Sc2S0.75Se2.25 (space group Fddd), random alloy
functional: DFT (r2SCAN)
ΔH$_{mix}$: 5.0 meV atom⁻¹
interaction parameter Ω: 0.045 eV per shared site
mass density: 4.12 g cm⁻³
volume in excess of the Vegard's law prediction: 0.0 %

Sc2RuGa3 (space group R-3m)
functional: DFT (r2SCAN)
n(Ga 4p) per atom summed over filled states: 2.4
normalized first moment of the occupied Ga 4p projected density of states about E$_F$: -3.55 eV

rhombohedral Hg$_5$S$_2$SeTe$_2$ (space group R3m, rhombohedral)
functional: DFT (PBEsol)
cell volume per atom: 29.6 Å³/atom

rhombohedral CuGaW$_2$O$_6$ (space group R3, rhombohedral), biaxial ε$_∥$ = -0.8%, (0001) plane
functional: DFT (PBEsol)
density of states N(E) averaged over approximately E$_F$ ± 0.2 eV: 0.489 states/eV per atom
strain energy: 1.307 meV atom⁻¹
direction-averaged in-plane stress σ$_{ip}$ (positive for tension): -2.635 GPa